First-principles data

Compound; Symmetry; Method; Mixing enthalpy with respect to Fm-3m Ti2MnOs and Fm-3m Ti2MnBe [meV/atom]
Ti4Mn2BeOs; P4/mmm; PET-OMat-S (machine-learned potential); 14.87